First-principles data

VNiPt3 (space group C2/c) / r2SCAN meta-GGA / states at the Fermi level 1.04 per eV per atom